First-principles data

Within DFT (r2SCAN), In1 Ni1 S3 Zr1 [P-1, triclinic] is found to have a hull distance of 80 meV per atom, a crystal binding energy relative to isolated atoms of 4.69 eV per atom, a density of states at the Fermi level of 0.20 per eV per atom, a γ_band of 2.82 mJ/(mol K²) and a D_calc of 4.80 g/cm^3.
Cr3 S8 Ta1 [R-3m, rhombohedral] was studied in DFT (r2SCAN), where its hull distance equals 87 meV per atom, its crystal binding energy relative to isolated atoms equals 4.39 eV per atom, its density of states at the Fermi level equals 0.53 per eV per atom, its γ_band equals 15.0 mJ/(mol K²), its D_calc equals 4.34 g/cm^3 and its formation energy with SOC equals -0.888 eV per atom.
ScCuAl4 [Cmcm] was studied in DFT (r2SCAN), where its hull distance equals 71 meV per atom, its crystal binding energy relative to isolated atoms equals 4.05 eV per atom, its density of states at the Fermi level equals 0.35 per eV per atom, its γ_band equals 4.92 mJ/(mol K²) and its D_calc equals 3.65 g/cm^3.
Within r²SCAN+rVV10, Cs1 Os1 P1 [P4/nmm, tetragonal] is found to have a hull distance of 0.0 meV per atom, a crystal binding energy relative to isolated atoms of 4.74 eV per atom, a density of states at the Fermi level of 0.38 per eV per atom, a γ_band of 2.70 mJ/(mol K²), a D_calc of 6.06 g/cm^3 and a formation energy with SOC of -0.421 eV per atom.
Ca5 Ga2 Pt1 [I4/mcm, tetragonal] was studied in DFT (r2SCAN), where its hull distance equals 78 meV per atom, its crystal binding energy relative to isolated atoms equals 3.25 eV per atom, its density of states at the Fermi level equals 0.67 per eV per atom, its γ_band equals 12.64 mJ/(mol K²), its D_calc equals 4.07 g/cm^3 and its formation energy with SOC equals -0.514 eV per atom.
Ga4 Sn4 Sr1 [P42/nmc, tetragonal] was studied in DFT (r2SCAN), where its hull distance equals 166 meV per atom, its crystal binding energy relative to isolated atoms equals 3.01 eV per atom, its density of states at the Fermi level equals 0.32 per eV per atom, its γ_band equals 6.75 mJ/(mol K²), its D_calc equals 6.25 g/cm^3 and its formation energy with SOC equals -0.098 eV per atom.
Mg5 Nb1 Rh6 [Cmmm, orthorhombic] was studied in DFT (r2SCAN), where its hull distance equals 0.0 meV per atom, its crystal binding energy relative to isolated atoms equals 4.56 eV per atom, its density of states at the Fermi level equals 0.39 per eV per atom, its γ_band equals 11.2 mJ/(mol K²) and its D_calc equals 7.72 g/cm^3.
Within DFT (r2SCAN), F5 Hg1 Ra1 [Immm, orthorhombic] is found to have a hull distance of 70 meV per atom, a crystal binding energy relative to isolated atoms of 3.32 eV per atom, a density of states at the Fermi level of 0.24 per eV per atom, a γ_band of 3.99 mJ/(mol K²), a D_calc of 5.62 g/cm^3 and a formation energy with SOC of -2.427 eV per atom.
ZrIr4Zn2Sn [P4/mmm] was studied in DFT (r2SCAN), where its hull distance equals 61 meV per atom, its crystal binding energy relative to isolated atoms equals 5.54 eV per atom, its density of states at the Fermi level equals 0.25 per eV per atom, its γ_band equals 4.64 mJ/(mol K²), its D_calc equals 14.92 g/cm^3 and its formation energy with SOC equals -0.462 eV per atom.
Within r²SCAN+rVV10, Cl6 P1 Sc4 [Pbam, orthorhombic] is found to have a hull distance of 0.0 meV per atom, a crystal binding energy relative to isolated atoms of 4.82 eV per atom, a density of states at the Fermi level of 0.24 per eV per atom, a γ_band of 6.1 mJ/(mol K²) and a D_calc of 2.61 g/cm^3.
Pd7 Zn3 [C2/m, monoclinic] was studied in DFT (r2SCAN), where its hull distance equals 20 meV per atom, its crystal binding energy relative to isolated atoms equals 3.72 eV per atom, its density of states at the Fermi level equals 0.40 per eV per atom, its γ_band equals 9.3 mJ/(mol K²) and its D_calc equals 10.82 g/cm^3.
Within r²SCAN+U+rVV10, Cl12 Cu1 Rb4 Sb2 [C2/m, monoclinic] is found to have a hull distance of 0.0 meV per atom, a density of states at the Fermi level of 0.11 per eV per atom, a γ_band of 5.1 mJ/(mol K²), a D_calc of 3.36 g/cm^3 and a formation energy with SOC of -1.534 eV per atom.
Within DFT (r2SCAN), Sr2AuZn4Sn3 [P-4m2] is found to have a hull distance of 25 meV per atom, a crystal binding energy relative to isolated atoms of 2.71 eV per atom, a density of states at the Fermi level of 0.27 per eV per atom, a γ_band of 6.3 mJ/(mol K²), a D_calc of 7.12 g/cm^3 and a formation energy with SOC of -0.441 eV per atom.
S4 Se1 Si3 Y8 [R-3m, rhombohedral] was studied in DFT (r2SCAN), where its hull distance equals 23 meV per atom, its crystal binding energy relative to isolated atoms equals 5.60 eV per atom, its density of states at the Fermi level equals 0.22 per eV per atom, its γ_band equals 8.2 mJ/(mol K²) and its D_calc equals 4.48 g/cm^3.
Ag1 Ba2 Sn6 [P-3m1, trigonal] was studied in DFT (r2SCAN), where its hull distance equals 43 meV per atom, its crystal binding energy relative to isolated atoms equals 3.38 eV per atom, its density of states at the Fermi level equals 0.40 per eV per atom, its γ_band equals 8.55 mJ/(mol K²), its D_calc equals 6.80 g/cm^3 and its formation energy with SOC equals -0.434 eV per atom.
Within DFT (r2SCAN), Ba2Pt3Ga5 [Ibam] is found to have a hull distance of 30 meV per atom, a crystal binding energy relative to isolated atoms of 4.32 eV per atom, a density of states at the Fermi level of 0.40 per eV per atom, a γ_band of 9.4 mJ/(mol K²), a D_calc of 9.51 g/cm^3 and a formation energy with SOC of -0.770 eV per atom.